DFT results

We ran DFT-r2SCAN on Hf$_{4}$CoC$_{2}$ (#63) and found that its mean Bader charge (Hf) is 1.60 e, its mean Bader charge (Co) is -2.03 e and its mean Bader charge (C) is -2.18 e.
We ran DFT-r2SCAN on Zn$_{7}$Al (#187) and found that its mean Bader charge (Zn) is -0.13 e and its mean Bader charge (Al) is 0.91 e.
We ran DFT-r2SCAN on CeRu₂P₂ (I4/mmm) and found that its mean Bader charge (Ce) is 1.54 e, its mean Bader charge (Ru) is -0.24 e and its mean Bader charge (P) is -0.53 e.
We ran DFT-r2SCAN on LaPt$_{2}$Al$_{9}$ (#141) and found that its mean Bader charge (La) is 1.34 e, its mean Bader charge (Pt) is -4.19 e and its mean Bader charge (Al) is 0.78 e.